Calculated properties

When conduction electrons in Sr2LaBiO6 [#14] is calculated with HSE06 with spin–orbit coupling, the maximum S²σ/τ at 300 K for abs(S) ≥ 100 μV/K is 4.5 ×10¹⁰ W/(m K² s).
When electrons in YNb3S6 [P63/mcm] is calculated with HSE06 with spin–orbit coupling, the (S²σ/τ)_max at T = 300 K is 8.5 ×10¹⁰ W/(m K² s).
We ran r²SCAN with spin–orbit coupling on conduction electrons in Mg2Ga2S5 [#164] and found that its (S²σ/τ)_max at T = 300 K is 9.3 ×10¹⁰ W/(m K² s), its (S²σ/τ)_max at T = 600 K is 29 ×10¹⁰ W/(m K² s) and its (S²σ/τ)_max at T = 900 K is 54 ×10¹⁰ W/(m K² s).
We ran HSE06 with spin–orbit coupling on conduction electrons in cubic ScF3 and found that its (S²σ/τ)_max at T = 300 K is 40 ×10¹⁰ W/(m K² s), its (S²σ/τ)_max at T = 600 K is 75 ×10¹⁰ W/(m K² s) and its (S²σ/τ)_max at T = 900 K is 97 ×10¹⁰ W/(m K² s).
We ran r²SCAN with spin–orbit coupling on conduction electrons in SrAg2MgF6 [#14] and found that its (S²σ/τ)_max at T = 300 K is 3.0 ×10¹⁰ W/(m K² s), its (S²σ/τ)_max at T = 600 K is 8.4 ×10¹⁰ W/(m K² s) and its (S²σ/τ)_max at T = 900 K is 15 ×10¹⁰ W/(m K² s).
We ran r²SCAN with spin–orbit coupling on conduction electrons in ThCN [#12] and found that its (S²σ/τ)_max at T = 300 K is 16 ×10¹⁰ W/(m K² s), its (S²σ/τ)_max at T = 600 K is 28 ×10¹⁰ W/(m K² s) and its (S²σ/τ)_max at T = 900 K is 40 ×10¹⁰ W/(m K² s).
We ran r²SCAN with spin–orbit coupling on electrons in KSbO2 [C2/c] and found that its (S²σ/τ)_max at T = 300 K is 3.5 ×10¹⁰ W/(m K² s), its (S²σ/τ)_max at T = 600 K is 9.5 ×10¹⁰ W/(m K² s) and its (S²σ/τ)_max at T = 900 K is 17 ×10¹⁰ W/(m K² s).
We ran HSE06 with spin–orbit coupling on conduction electrons in MgPdTeO6 [#163] and found that its (S²σ/τ)_max at T = 300 K is 20 ×10¹⁰ W/(m K² s), its (S²σ/τ)_max at T = 600 K is 27 ×10¹⁰ W/(m K² s) and its (S²σ/τ)_max at T = 900 K is 28 ×10¹⁰ W/(m K² s).
We ran HSE06 with spin–orbit coupling on conduction electrons in Ga2Te5 [#87] and found that its (S²σ/τ)_max at T = 300 K is 18 ×10¹⁰ W/(m K² s), its (S²σ/τ)_max at T = 600 K is 50 ×10¹⁰ W/(m K² s) and its (S²σ/τ)_max at T = 900 K is 78 ×10¹⁰ W/(m K² s).
When electrons in AgNb3O8 [Ibam] is calculated with HSE06 with spin–orbit coupling, the (S²σ/τ)_max at T = 300 K is 8.6 ×10¹⁰ W/(m K² s), the (S²σ/τ)_max at T = 600 K is 18 ×10¹⁰ W/(m K² s) and the (S²σ/τ)_max at T = 900 K is 25 ×10¹⁰ W/(m K² s).
When conduction electrons in Sr2InSbO6 [#14] is calculated with HSE06 with spin–orbit coupling, the (S²σ/τ)_max at T = 900 K is 12 ×10¹⁰ W/(m K² s).
We ran HSE06 with spin–orbit coupling on p-type carriers in Sr3CaTe4 [#65] and found that its (S²σ/τ)_max at T = 300 K is 5.2 ×10¹⁰ W/(m K² s), its (S²σ/τ)_max at T = 600 K is 14 ×10¹⁰ W/(m K² s) and its (S²σ/τ)_max at T = 900 K is 25 ×10¹⁰ W/(m K² s).
When p-type carriers in Sr2BN2F [#62] is calculated with r²SCAN with spin–orbit coupling, the (S²σ/τ)_max at T = 300 K is 5.1 ×10¹⁰ W/(m K² s), the (S²σ/τ)_max at T = 600 K is 11 ×10¹⁰ W/(m K² s) and the (S²σ/τ)_max at T = 900 K is 14 ×10¹⁰ W/(m K² s).
When conduction electrons in Ag2ZrTeO6 [#148] is calculated with HSE06 with spin–orbit coupling, the (S²σ/τ)_max at T = 300 K is 9.1 ×10¹⁰ W/(m K² s), the (S²σ/τ)_max at T = 600 K is 29 ×10¹⁰ W/(m K² s) and the (S²σ/τ)_max at T = 900 K is 53 ×10¹⁰ W/(m K² s).
When p-type carriers in Bi2ZnO4 [#12] is calculated with r²SCAN with spin–orbit coupling, the (S²σ/τ)_max at T = 300 K is 4.6 ×10¹⁰ W/(m K² s), the (S²σ/τ)_max at T = 600 K is 20 ×10¹⁰ W/(m K² s) and the (S²σ/τ)_max at T = 900 K is 37 ×10¹⁰ W/(m K² s).
When holes in BaSr2Ti2O7 [I4/mmm] is calculated with r²SCAN with spin–orbit coupling, the (S²σ/τ)_max at T = 300 K is 8.9 ×10¹⁰ W/(m K² s), the (S²σ/τ)_max at T = 600 K is 27 ×10¹⁰ W/(m K² s) and the (S²σ/τ)_max at T = 900 K is 38 ×10¹⁰ W/(m K² s).